First-principles data

Al2TeSe4 (I4/m), at 600 K
functional: r2SCAN+rVV10
lattice thermal conductivity: 2.4 W/(m K)
isotopically pure lattice thermal conductivity: 2.4 W/(m K)
lattice thermal conductivity in 100 nm grains: 1.7 W/(m K)
lattice thermal diffusivity: 1.5 mm²/s
isochoric heat capacity: 1.57 MJ/(m³ K)
heat capacity weighted anharmonic linewidth percent of frequency: 2.7

beta-CeS2, 300 K
functional: r2SCAN meta-GGA
lattice thermal conductivity within one 100 nm grain (a): 2.2 W/(m K)
lattice thermal conductivity within one 100 nm grain (b): 1.5 W/(m K)
lattice thermal conductivity within one 100 nm grain (c): 2.4 W/(m K)

Ag5UCl12 (P-1)
functional: r2SCAN+rVV10
states at the Fermi level per eV per atom of its element (Ag 4d): 0.38
states at the Fermi level per eV per atom of its element (U 6d): 0.004
states at the Fermi level per eV per atom of its element (U 5f): 0.040
states at the Fermi level per eV per atom of its element (Cl 3p): 0.21

As1 F6 Li1 Rb2 (Fm-3m, #225)
functional: PET-MAD-S 1.6 (machine-learned potential)
energy of formation: -2.7 eV/atom

Fe8 Ge1 Zr3 (R3m, #160)
functional: r2SCAN meta-GGA
bulk modulus: 147 GPa

LiLa2CuO2S2 (P-4m2)
functional: DFT (PBEsol)
remark: doubtful
mean electron mass: 0.52 m_e

Hg1 La1 S1 Sb1 (R-3m, #166), biaxial ε∥ = -1.2%, (0001) plane
functional: PET-OMat-S+D3(BJ) (machine-learned potential)
energy relative to the unstrained cell: 2.923 meV/atom
mean in-plane stress, positive in tension: -1.419 GPa

C20H10F8O4 (P-1, #2)
functional: rVV10
mean electron mass: 4.30 m_e

K2CdCr2O8·2H2O (P-1, #2)
functional: r2SCAN meta-GGA
elastic constant (C45): 2.0 GPa
elastic constant (C46): 0.9 GPa
elastic constant (C56): 3.3 GPa

C4 Hf2 Mo1 Nb1 (R3m, #160)
functional: DFT (PBEsol)
energy of formation: -0.7 eV/atom

Cl4 Na1 Rb1 Sr1 (P2_1/m, #11)
functional: r2SCAN+rVV10
volume: 30 Å³/atom

P1 Rh2 Sn1 (P2_1/c, #14)
functional: r2SCAN meta-GGA
energy of formation: -0.7 eV/atom